DFT results

ZnMgSe2 (R3m, No. 160) / revTPSS / hole eff. mass (directional harmonic avg.): 0.344 m₀